Calculated properties

Fm-3m BaSe(100) on I4/mmm Ba2ZrO4(001) by r2SCAN+rVV10 with HSE06 band edges => valence band offset ΔE$_{v}$ (positive if lower in Ba$_{2}$ZrO$_{4}$) 0.71 eV, conduction band offset ΔE$_{c}$ (positive if lower in Ba$_{2}$ZrO$_{4}$) -1.23 eV
P63/m Si3N4(10-10) on P21/c Ca3WO6(10-1) by r2SCAN+rVV10 with HSE06 band edges => valence band offset ΔE$_{v}$ (positive if lower in Ca$_{3}$WO$_{6}$) 1.91 eV, conduction band offset ΔE$_{c}$ (positive if lower in Ca$_{3}$WO$_{6}$) 3.08 eV
Bi$_{2}$Se$_{3}$(0001) grown on MgB$_{9}$N(10-11) by r2SCAN+rVV10 with HSE06 band edges => valence band offset ΔE$_{v}$ (positive if lower in MgB$_{9}$N) 0.00 eV
Ba$_{2}$ZnBi$_{2}$(010) grown on CuAlSe$_{2}$(101) by r2SCAN+rVV10 with HSE06 band edges => valence band offset ΔE$_{v}$ (positive if lower in CuAlSe$_{2}$) 1.73 eV, conduction band offset ΔE$_{c}$ (positive if lower in CuAlSe$_{2}$) -0.543 eV
ZnSnAs$_{2}$(100) grown on cubic CdSe(100), fit 3 by r2SCAN+rVV10 (remark: not checked against measurements) => valence band offset ΔE$_{v}$ (positive if lower in CdSe) 0.55 eV, conduction band offset ΔE$_{c}$ (positive if lower in CdSe) -0.09 eV
YOF(0001) grown on PbTi$_{3}$O$_{7}$(001) by r2SCAN+rVV10 with HSE06 band edges => valence band offset ΔE$_{v}$ (positive if lower in PbTi$_{3}$O$_{7}$) -0.79 eV, conduction band offset ΔE$_{c}$ (positive if lower in PbTi$_{3}$O$_{7}$) 2.58 eV
cubic CdS(111)A grown on Bi$_{2}$Se$_{3}$(0001) by r2SCAN+rVV10 with HSE06 band edges => valence band offset ΔE$_{v}$ (positive if lower in Bi$_{2}$Se$_{3}$) 0.35 eV
Pbcm TlF(001) on F-43m InP(110) by r2SCAN+rVV10 with HSE06 band edges => valence band offset ΔE$_{v}$ (positive if lower in InP) -1.80 eV, conduction band offset ΔE$_{c}$ (positive if lower in InP) 0.311 eV
Fddd RuAl2(111) on F-43m CdTe(110) by r2SCAN+rVV10 with HSE06 band edges => valence band offset ΔE$_{v}$ (positive if lower in CdTe) 1.41 eV, conduction band offset ΔE$_{c}$ (positive if lower in CdTe) 0.713 eV
CaMg$_{2}$N$_{2}$(0001) grown on YPO$_{4}$(100) by r2SCAN+rVV10 with HSE06 band edges => valence band offset ΔE$_{v}$ (positive if lower in YPO$_{4}$) 3.44 eV, conduction band offset ΔE$_{c}$ (positive if lower in YPO$_{4}$) -1.13 eV
SiO$_{2}$(101) [P4$_{1}$2$_{1}$2] grown on TeO$_{3}$(0001) by r2SCAN+rVV10 with HSE06 band edges => valence band offset ΔE$_{v}$ (positive if lower in TeO$_{3}$) 0.59 eV, conduction band offset ΔE$_{c}$ (positive if lower in TeO$_{3}$) 5.00 eV
R-3c AlF3(01-12) on I4/mmm SrO2(001) by r2SCAN+rVV10 with HSE06 band edges => valence band offset ΔE$_{v}$ (positive if lower in SrO$_{2}$) -7.69 eV, conduction band offset ΔE$_{c}$ (positive if lower in SrO$_{2}$) -1.65 eV
C2/c MgGeO3(110) on R-3m NaYS2(10-11) by r2SCAN+rVV10 with HSE06 band edges => valence band offset ΔE$_{v}$ (positive if lower in NaYS$_{2}$) -2.12 eV, conduction band offset ΔE$_{c}$ (positive if lower in NaYS$_{2}$) -0.711 eV
LaLuO$_{3}$(100) grown on MnF$_{2}$(100) by r2SCAN+rVV10 with HSE06 band edges => valence band offset ΔE$_{v}$ (positive if lower in MnF$_{2}$) 0.0927 eV, conduction band offset ΔE$_{c}$ (positive if lower in MnF$_{2}$) 1.83 eV
AlWO$_{4}$(20-1) grown on InP(110) by r2SCAN+rVV10 with HSE06 band edges => valence band offset ΔE$_{v}$ (positive if lower in InP) -1.14 eV, conduction band offset ΔE$_{c}$ (positive if lower in InP) -0.191 eV
Pr$_{2}$O$_{2}$S(01-11) grown on RbHoSe$_{2}$(10-11) by r2SCAN+rVV10 with HSE06 band edges (remark: 4f levels left out) => valence band offset ΔE$_{v}$ (positive if lower in RbHoSe$_{2}$) -0.99 eV, conduction band offset ΔE$_{c}$ (positive if lower in RbHoSe$_{2}$) 0.32 eV
BP(110) grown on AgGaTe$_{2}$(101) by r2SCAN+rVV10 with HSE06 band edges => valence band offset ΔE$_{v}$ (positive if lower in AgGaTe$_{2}$) -0.580 eV, conduction band offset ΔE$_{c}$ (positive if lower in AgGaTe$_{2}$) 0.312 eV
LiC(011) grown on Sb$_{2}$Se$_{3}$(101), fit 2 by r2SCAN+rVV10 with HSE06 band edges => valence band offset ΔE$_{v}$ (positive if lower in Sb$_{2}$Se$_{3}$) -0.945 eV, conduction band offset ΔE$_{c}$ (positive if lower in Sb$_{2}$Se$_{3}$) 2.36 eV
trigonal La$_{2}$O$_{3}$(0001) grown on CuInSe$_{2}$(101) by r2SCAN+rVV10 with HSE06 band edges => valence band offset ΔE$_{v}$ (positive if lower in CuInSe$_{2}$) -1.63 eV, conduction band offset ΔE$_{c}$ (positive if lower in CuInSe$_{2}$) 2.90 eV
SmSF(001) grown on GaP(100) by r2SCAN+rVV10 with HSE06 band edges (remark: 4f levels left out) => valence band offset ΔE$_{v}$ (positive if lower in GaP) -1.88 eV, conduction band offset ΔE$_{c}$ (positive if lower in GaP) -2.06 eV
SrO$_{2}$(001) grown on Ca$_{2}$Ta$_{2}$O$_{7}$(110) by r2SCAN+rVV10 with HSE06 band edges => valence band offset ΔE$_{v}$ (positive if lower in Ca$_{2}$Ta$_{2}$O$_{7}$) -0.236 eV, conduction band offset ΔE$_{c}$ (positive if lower in Ca$_{2}$Ta$_{2}$O$_{7}$) 0.757 eV
InAs(110) grown on AgGaTe$_{2}$(110) by r2SCAN+rVV10 (remark: not checked against measurements) => valence band offset ΔE$_{v}$ (positive if lower in AgGaTe$_{2}$) -0.20 eV, conduction band offset ΔE$_{c}$ (positive if lower in AgGaTe$_{2}$) -0.79 eV
Sr$_{2}$Sn(100) grown on Ta$_{2}$O$_{5}$(100) by r2SCAN+rVV10 with HSE06 band edges => valence band offset ΔE$_{v}$ (positive if lower in Ta$_{2}$O$_{5}$) 4.56 eV, conduction band offset ΔE$_{c}$ (positive if lower in Ta$_{2}$O$_{5}$) 0.402 eV
Sc$_{2}$Te$_{3}$(001) grown on SiSe$_{2}$(010) by r2SCAN+rVV10 with HSE06 band edges => valence band offset ΔE$_{v}$ (positive if lower in SiSe$_{2}$) 2.11 eV, conduction band offset ΔE$_{c}$ (positive if lower in SiSe$_{2}$) -0.22 eV
CrN(100) grown on Zn$_{2}$SnO$_{4}$(001) [spinel (100)] by r2SCAN+rVV10 with HSE06 band edges => valence band offset ΔE$_{v}$ (positive if lower in Zn$_{2}$SnO$_{4}$) 1.79 eV, conduction band offset ΔE$_{c}$ (positive if lower in Zn$_{2}$SnO$_{4}$) 0.597 eV
Te(10-10) grown on BaSiO$_{3}$(001) by r2SCAN+rVV10 with HSE06 band edges => valence band offset ΔE$_{v}$ (positive if lower in BaSiO$_{3}$) 2.19 eV, conduction band offset ΔE$_{c}$ (positive if lower in BaSiO$_{3}$) -3.86 eV
TiO$_{2}$(101) [P4$_{2}$/mnm] grown on Ca$_{2}$GeO$_{4}$(100) by r2SCAN+rVV10 with HSE06 band edges => valence band offset ΔE$_{v}$ (positive if lower in Ca$_{2}$GeO$_{4}$) 0.897 eV, conduction band offset ΔE$_{c}$ (positive if lower in Ca$_{2}$GeO$_{4}$) -1.18 eV
Fm-3m CaF2(110) on I-42d AgGaS2(110) by r2SCAN+rVV10 with HSE06 band edges => valence band offset ΔE$_{v}$ (positive if lower in AgGaS$_{2}$) -4.19 eV, conduction band offset ΔE$_{c}$ (positive if lower in AgGaS$_{2}$) 3.04 eV
AlInAs$_{2}$(112) [zincblende (110)] grown on K$_{2}$SiF$_{6}$(110) by r2SCAN+rVV10 with HSE06 band edges => valence band offset ΔE$_{v}$ (positive if lower in K$_{2}$SiF$_{6}$) 6.93 eV, conduction band offset ΔE$_{c}$ (positive if lower in K$_{2}$SiF$_{6}$) -1.88 eV
LiF(100) grown on Cs$_{2}$O(0001) by r2SCAN+rVV10 with HSE06 band edges => valence band offset ΔE$_{v}$ (positive if lower in Cs$_{2}$O) -7.37 eV, conduction band offset ΔE$_{c}$ (positive if lower in Cs$_{2}$O) 2.21 eV
tetragonal ZrO$_{2}$(001) grown on BiOI(001) by r2SCAN+rVV10 with HSE06 band edges => valence band offset ΔE$_{v}$ (positive if lower in BiOI) -1.90 eV
P-3m1 Hf2N2S(0001) on Fm-3m PbS(100) by r2SCAN+rVV10 with HSE06 band edges => valence band offset ΔE$_{v}$ (positive if lower in PbS) -0.62 eV